First-principles data

- ZnSc2S4 thiospinel, (100)-oriented surface: r2SCAN+rVV10 surface energy 0.84 J m⁻²
- monoclinic Ba2CoRuO6 [No. 12], (110)-oriented surface, terminated by a half layer of Co, with Ba beneath: r2SCAN+U surface energy 0.88 J m⁻²